First-principles data

Formula  Space group  Theory  Largest single-site spin moment (m_max) [μ_B]
Eu4GeSTe4  I4mm  HSE  6.948